First-principles data

Task: estimate the r²SCAN with HSE06 band edges result for Ta2AlC on AlGaAs2(110) (remark: this method failed its lab check).
Answer: electron barrier 0.51 eV and hole barrier 1.23 eV

Experiment gives Zn on C (diamond) a Schottky barrier for holes of 0.92 eV ((001) face, hydrogen-terminated surface, I-V).
Task: estimate the r²SCAN with HSE06 band edges result for a Zn/diamond(111) stack (remark: this method failed its lab check).
Answer: electron barrier 4.30 eV and hole barrier 1.00 eV

Q: What does r²SCAN+rVV10 with HSE06 band edges give for Pm-3m YAg(111) on R-3c Ga2O3(0001) (remark: this method failed a lab check: a barrier's change between two metals on one substrate)?
A: The electron barrier is 0.45 eV and the hole barrier is 4.18 eV.

Q: What does r²SCAN+rVV10 with HSE06 band edges give for a film of cubic LaMg(110) on rhombohedral InSe(0001), coincidence cell 2 (remark: this method failed a lab check: a barrier's change between two metals on one substrate)?
A: The electron barrier is 0.667 eV and the hole barrier is 0.457 eV.

When Ag on GaSb is measured, the Schottky barrier for electrons is 0.45 eV (300 K, n-type, highest reported value).
Task: estimate the r²SCAN+rVV10 with HSE06 band edges result for a film of fcc Ag(111) on cubic GaSb(111)A (remark: this method failed a lab check: a barrier's change between two metals on one substrate).
Answer: electron barrier 0.379 eV and hole barrier 0.236 eV

Task: estimate the r²SCAN+rVV10 with HSE06 band edges result for Fm-3m Pd(100) on I4mm BaSrTi2O6(110) [perovskite (100)] (remark: this method failed a lab check: a barrier's change between two metals on one substrate).
Answer: electron barrier 0.530 eV and hole barrier 2.78 eV

Task: estimate the r²SCAN with HSE06 band edges result for a RuAl/GaAs(001) stack (remark: this method failed a lab check: a barrier's change between two contacts on one III–V crystal; this method failed a lab check: a barrier's change between two nitrides or other such compounds on Si or Ge).
Answer: electron barrier 0.826 eV and hole barrier 0.399 eV

Task: estimate the r²SCAN with HSE06 band edges result for ScNi2Ga on GaP(001) (remark: this method failed its lab check).
Answer: electron barrier 0.89 eV and hole barrier 1.35 eV